DFT results

GGA-PBEsol run on V4Ru3Co (P4/mmm) finished: volume of the unit cell = 101.6 Å³, number of atoms in the cell = 8
GGA-PBEsol run on Al4N3P (R3m) finished: cell volume V (hexagonal axes, Z = 3) = 297.6 Å³
HSE06 run on MgTiPdIn (P4mm) finished: conventional cell volume (Z = 1) = 72.93 Å³
HSE06 run on MgSc2O4 (Cmce) finished: conventional cell volume (28 atoms) = 322.3 Å³
GGA-PBE run on ordered K0.5Na0.5LiSe (P4mm) finished: unit-cell volume = 137.4 Å³, number of atoms in the cell = 6, volume per atom = 22.89 Å³
PET-OMat-S (machine-learned potential) run on Ru2Cu (P4/mmm) finished: cell volume = 46.49 Å³, number of formula units Z = 1
r²SCAN run on MgAg3Zn4 (Immm) finished: conventional cell volume (Z = 2) = 252.0 Å³
MS-B86bl run on NiPtSe2 (Pnnm) finished: unit cell volume (Z = 2) = 136.2 Å³
PET-OMAD-S (machine-learned potential) run on Ta2ZrN3 (P-62m) finished: unit cell volume (Z = 1) = 69.47 Å³, volume per atom = 11.58 Å³
MS2 run on GaIn (R-3m) finished: cell volume V (hexagonal axes) = 129.6 Å³, number of formula units Z = 3
GGA-PBEsol run on BaSrZnAl (R3m) finished: volume of the unit cell (hexagonal axes, 12 atoms) = 436.6 Å³, volume per atom = 36.38 Å³
r2SCAN+rVV10 run on MoO3(SeO2)(NO2) (I4cm) finished: volume of the unit cell (40 atoms) = 587.2 Å³
PET-OMAD-S (machine-learned potential) run on Zr2Rh4AlAs (R-3m) finished: unit-cell volume (hexagonal axes, 24 atoms) = 372.3 Å³
r²SCAN run on 2H-SiC finished: cell volume (Z = 2) = 41.36 Å³, volume per atom = 10.34 Å³
GGA-PBEsol run on AgInSe2 (R3m) finished: volume of the unit cell (hexagonal axes) = 329.4 Å³, number of atoms in the cell = 12, volume per atom = 27.45 Å³
HISS run on ordered In0.75Al0.25P0.75As0.25 (Cm) finished: volume of the conventional unit cell = 391.5 Å³, number of atoms in the cell = 16
r2SCAN+U run on Bi2NiO6 (P-31m) finished: volume of the unit cell = 113.0 Å³, number of formula units Z = 1
r2SCAN+rVV10 run on KLa4Ti12Bi18 (Cmmm) finished: unit cell volume = 1812 Å³, number of formula units Z = 2
GGA-PBEsol run on In2B2O4SeS (Cm) finished: conventional cell volume (Z = 2) = 348.7 Å³
HSE06 run on Cs3Ga3SbAs2H3 (R3) finished: volume of the conventional unit cell (hexagonal axes) = 934.6 Å³, number of atoms in the cell = 36, volume per atom = 25.96 Å³
r2SCAN+rVV10 run on InSnSiN3 (P63) finished: unit cell volume = 553.3 Å³, number of formula units Z = 6
MACE-MPA-0 (machine-learned potential) run on Gd4BiSbO4 (P4/mmm) finished: conventional cell volume = 207.8 Å³, number of atoms in the cell = 10
GGA-PBEsol run on cubic SrSnO3 (Pm-3m) finished: unit cell volume = 66.96 Å³, number of formula units Z = 1
PET-MAD-S 1.6 (machine-learned potential) run on TiNbGe2As2 (P4mm) finished: unit-cell volume (6 atoms) = 101.3 Å³, volume per atom = 16.88 Å³
r2SCAN+rVV10 run on B2 IrAl finished: unit cell volume (Z = 1) = 26.64 Å³
SevenNet-0 (machine-learned potential) run on Ti3Ag2NiGaAl2 (Amm2) (remark: doubtful: it relaxed to a cell whose proportions differ from the given one's by over 8%) finished: volume of the conventional unit cell (Z = 2) = 282.9 Å³, volume per atom = 15.71 Å³
SCAN run on CsMgP (P4/nmm) finished: unit cell volume (Z = 2) = 173.8 Å³
GGA-PBEsol run on ordered MgS0.25Te0.75 (P3m1) finished: unit cell volume = 243.1 Å³, number of atoms in the cell = 8
r²SCAN run on BaTi2O5 (C2) finished: volume of the unit cell = 612.5 Å³, number of atoms in the cell = 48
r²SCAN run on LaPtSbO6 (P312) finished: unit cell volume (Z = 1) = 125.5 Å³, volume per atom = 13.95 Å³
r2SCAN+rVV10 run on SiSn (P-3m1) finished: volume of the unit cell = 106.8 Å³, number of atoms in the cell = 4
r2SCAN+rVV10 run on HgSbP (P3m1) finished: unit cell volume = 71.82 Å³, number of formula units Z = 1